DFT results

Compound & Symmetry & Functional & Fermi-level density of states [per eV per atom] \\
\hline
tetragonal Zr$_{2}$TaGa$_{2}$ & #127 & r²SCAN & 0.69 \\
monoclinic Zr$_{2}$NiGeSi & #12 & r²SCAN & 0.64 \\
Sc5Ge2Te2 & Cmce & r²SCAN & 0.68 \\
trigonal MgTiPd$_{2}$Ga$_{2}$ & #164 & r²SCAN & 0.60 \\
monoclinic HfTi$_{2}$Te$_{4}$ & #12 & r2SCAN+rVV10 & 0.40 \\
tetragonal Ta$_{2}$RuPd & #123 & r²SCAN & 0.70 \\
monoclinic Eu$_{3}$Pd$_{2}$P$_{4}$ & #12 & r²SCAN & 0.72 \\
tetragonal HfVGe & #129 & r²SCAN & 0.40 \\